Br2PSbZn4 (space group I-4, tetragonal); r²SCAN; formation energy: -0.5 eV atom⁻¹
YbAl2 (space group Fd-3m); r²SCAN; formation energy: -0.5 eV atom⁻¹
Hg2O12S3Zn2 (space group C2/c, monoclinic); r2SCAN+rVV10; formation energy: -1.4 eV atom⁻¹
BaI6Tl4 (space group P4/mmm, tetragonal); r2SCAN+rVV10; formation energy: -1.1 eV atom⁻¹
CaF3K (space group R-3c, rhombohedral); r2SCAN0; formation energy: -3.8 eV atom⁻¹
Cl6PbTl2 (space group P2_1/c, monoclinic); r2SCAN+rVV10; formation energy: -1.1 eV atom⁻¹
BaNiGe (space group Pnma); PBE; formation energy: -0.5 eV atom⁻¹
Ca2INb3O6 (space group P-3c1, trigonal); r²SCAN; formation energy: -2.7 eV atom⁻¹
TaW3 (space group Cmmm); LAK; formation energy: 0.0 eV atom⁻¹
AlGa2In3N6 (space group C2/m, monoclinic); PBE; formation energy: 0.1 eV atom⁻¹
CsY(CN2)2 (space group R-3m); r2SCAN+rVV10; formation energy: -0.8 eV atom⁻¹
AgPd2Pt (space group R-3m, rhombohedral); r²SCAN; formation energy: 0.0 eV atom⁻¹
Ca4MgN6Ti2 (space group C2/m, monoclinic); r²SCAN; formation energy: -1.3 eV atom⁻¹
CaTl2As2 (space group R-3m); r2SCAN+rVV10; formation energy: -0.5 eV atom⁻¹
Pt2Tm (space group Fd-3m, cubic); r²SCAN; formation energy: -1.2 eV atom⁻¹
TaSiC2 (space group R3m); PBEsol; formation energy: 0.1 eV atom⁻¹